Computed values

r2SCAN+U gives NbTi₂Ba₃O₉ (space group P3̄m1) an elastic stiffness constant C11 of 318 GPa, an elastic stiffness constant C12 of 102 GPa, an elastic stiffness constant C13 of 96.6 GPa, an elastic stiffness constant C33 of 324 GPa, an elastic stiffness constant C44 of 103 GPa and an elastic stiffness constant C14 of 7.3 GPa. r²SCAN gives Ga₆ZnMg (space group P4/mmm) (remark: elastically unstable) an elastic stiffness constant C11 of 78.4 GPa, an elastic stiffness constant C12 of 52.3 GPa, an elastic stiffness constant C13 of 54.0 GPa, an elastic stiffness constant C33 of 78.5 GPa, an elastic stiffness constant C44 of -9.2 GPa and an elastic stiffness constant C66 of 10.7 GPa. r²SCAN predicts that ZrAl3-type InPd₃ has an elastic stiffness constant C11 of 214 GPa, an elastic stiffness constant C12 of 122 GPa, an elastic stiffness constant C13 of 146 GPa, an elastic stiffness constant C33 of 198 GPa, an elastic stiffness constant C44 of 82.9 GPa and an elastic stiffness constant C66 of 58.4 GPa. r²SCAN gives AuTiHfN (space group Cmcm) an elastic stiffness constant C44 of 132 GPa, an elastic stiffness constant C55 of 108 GPa and an elastic stiffness constant C66 of 47.6 GPa. r²SCAN predicts that Al₆Ru₅Mg (space group Immm) has an elastic stiffness constant C11 of 352 GPa, an elastic stiffness constant C12 of 104 GPa, an elastic stiffness constant C13 of 97.3 GPa, an elastic stiffness constant C22 of 300 GPa, an elastic stiffness constant C23 of 144 GPa and an elastic stiffness constant C33 of 332 GPa. r²SCAN predicts that ZnPt₉V₂ (space group P4/mmm) has an elastic stiffness constant C11 of 361 GPa, an elastic stiffness constant C12 of 195 GPa, an elastic stiffness constant C13 of 195 GPa, an elastic stiffness constant C33 of 353 GPa, an elastic stiffness constant C44 of 117 GPa and an elastic stiffness constant C66 of 125 GPa. r²SCAN predicts that YRuAl11 (space group C2/m) has an elastic stiffness constant C44 of 50.0 GPa, an elastic stiffness constant C55 of 55.5 GPa, an elastic stiffness constant C66 of 52.1 GPa, an elastic stiffness constant C15 of -0.6 GPa, an elastic stiffness constant C25 of -11.0 GPa and an elastic stiffness constant C35 of 2.2 GPa. r2SCAN+rVV10 gives C₁₂H₂₂Au₂Cl₆F₄P₂ (space group C2/m) an elastic stiffness constant C46 of -1.8 GPa. r2SCAN+rVV10 gives C₄H₈BNaO₄ (space group C2/c) an elastic stiffness constant C11 of 33.3 GPa, an elastic stiffness constant C12 of 12.5 GPa, an elastic stiffness constant C13 of 9.5 GPa, an elastic stiffness constant C22 of 15.9 GPa, an elastic stiffness constant C23 of 12.1 GPa and an elastic stiffness constant C33 of 39.0 GPa. r²SCAN predicts that ZnIrTiSc (space group F4̄3m) has an elastic stiffness constant C11 of 201 GPa, an elastic stiffness constant C12 of 121 GPa and an elastic stiffness constant C44 of 53.9 GPa. r²SCAN predicts that Zn2Si2As3P (space group C2) has an elastic stiffness constant C11 of 149 GPa, an elastic stiffness constant C12 of 57.5 GPa, an elastic stiffness constant C13 of 37.8 GPa, an elastic stiffness constant C22 of 129 GPa, an elastic stiffness constant C23 of 55.8 GPa and an elastic stiffness constant C33 of 149 GPa. r2SCAN+rVV10 gives C₁₂H₂₆N₈O₁₀Pt (space group P1̄) an elastic stiffness constant C11 of 43.0 GPa, an elastic stiffness constant C12 of 15.4 GPa, an elastic stiffness constant C13 of 13.8 GPa, an elastic stiffness constant C22 of 25.9 GPa, an elastic stiffness constant C23 of 9.5 GPa and an elastic stiffness constant C33 of 20.5 GPa. r2SCAN+U gives MnFeP₄O₁₂ (manganese iron cyclotetraphosphate) (space group C2/c) an elastic stiffness constant C44 of 60.7 GPa, an elastic stiffness constant C55 of 33.4 GPa, an elastic stiffness constant C66 of 31.7 GPa, an elastic stiffness constant C15 of 4.1 GPa, an elastic stiffness constant C25 of -5.4 GPa and an elastic stiffness constant C35 of -1.0 GPa. r²SCAN gives Sn₂ZnMgSr (space group P4/nmm) an elastic stiffness constant C11 of 77.8 GPa, an elastic stiffness constant C12 of 38.4 GPa, an elastic stiffness constant C13 of 24.9 GPa, an elastic stiffness constant C33 of 104 GPa, an elastic stiffness constant C44 of 33.7 GPa and an elastic stiffness constant C66 of 25.8 GPa. r2SCAN+rVV10 predicts that 4H-gallium(II) selenide has an elastic stiffness constant C11 of 104 GPa, an elastic stiffness constant C12 of 27.8 GPa, an elastic stiffness constant C13 of 10.0 GPa, an elastic stiffness constant C33 of 33.5 GPa and an elastic stiffness constant C44 of 9.1 GPa. r²SCAN predicts that CrVNb (space group Imma) has an elastic stiffness constant C44 of 95.2 GPa, an elastic stiffness constant C55 of 74.4 GPa and an elastic stiffness constant C66 of 79.7 GPa. r2SCAN+rVV10 gives C15H8ClFO2 (space group P-1) an elastic stiffness constant C24 of 1.5 GPa, an elastic stiffness constant C25 of 0.1 GPa, an elastic stiffness constant C26 of 1.1 GPa, an elastic stiffness constant C34 of -5.9 GPa, an elastic stiffness constant C35 of -1.1 GPa and an elastic stiffness constant C36 of -1.4 GPa. r2SCAN+rVV10 predicts that Ba₂SbTe₅ (space group I4mm) has an elastic stiffness constant C11 of 76.3 GPa, an elastic stiffness constant C12 of 40.7 GPa, an elastic stiffness constant C13 of 20.1 GPa, an elastic stiffness constant C33 of 46.9 GPa, an elastic stiffness constant C44 of 11.3 GPa and an elastic stiffness constant C66 of 27.0 GPa. r2SCAN+rVV10 gives ThCaBr₆ (space group Pmma) an elastic stiffness constant C44 of 10.5 GPa, an elastic stiffness constant C55 of 7.2 GPa and an elastic stiffness constant C66 of 19.1 GPa. r²SCAN predicts that Ir₂Zr₂Sc (space group Cmcm) has an elastic stiffness constant C11 of 232 GPa, an elastic stiffness constant C12 of 128 GPa, an elastic stiffness constant C13 of 115 GPa, an elastic stiffness constant C22 of 246 GPa, an elastic stiffness constant C23 of 107 GPa and an elastic stiffness constant C33 of 234 GPa. r²SCAN predicts that RhCa₆Sr (space group C2/c) has an elastic stiffness constant C44 of 10.3 GPa, an elastic stiffness constant C55 of 9.6 GPa, an elastic stiffness constant C66 of 8.7 GPa, an elastic stiffness constant C15 of -2.8 GPa, an elastic stiffness constant C25 of 0.6 GPa and an elastic stiffness constant C35 of 2.9 GPa. r²SCAN predicts that K₂OHBr (space group P2₁/m) has an elastic stiffness constant C46 of -3.5 GPa. r2SCAN+rVV10 predicts that Mg₂Ba₂Sb₃ (space group C2/m) has an elastic stiffness constant C46 of -1.2 GPa. r²SCAN gives In₃Ag₄MgLa₂ (space group P4̄m2) an elastic stiffness constant C11 of 83.2 GPa, an elastic stiffness constant C13 of 63.7 GPa, an elastic stiffness constant C33 of 79.6 GPa, an elastic stiffness constant C44 of 17.0 GPa and an elastic stiffness constant C66 of 18.5 GPa.